[SevenNet-l3i5 (machine-learned potential)] YScCu2O4 (P-3m1): bulk modulus B = 114 GPa
[r2SCAN] YNiGe2 (Cmcm) (remark: without LO-TO splitting): highest phonon wavenumber at q = 0 (without LO–TO splitting) = 287 cm⁻¹